First-principles data

## Sc2OSe2 (Ibam)
r2SCAN results
calculated VBM–CBM gap: 0.12 eV

## Cr2RhWO8 (Cmmm)
r2SCAN+U results
conduction-band density-of-states effective mass: 5.4 m₀
electron effective density of states (Nc) at 300 K: 3.2e+20 cm^-3
splitting between the lowest CB and the next like-spin CB: 0.52 eV
mh: 2.4 m₀
valence band DOS mass: 2.4 m₀
effective valence band density of states (300 K): 9.5e+19 cm^-3